DFT results

Task: estimate the r2SCAN result for nickel tin oxide (NiSnO3) in R-3.
Answer: total magnetic moment per formula unit 0.00 Bohr magnetons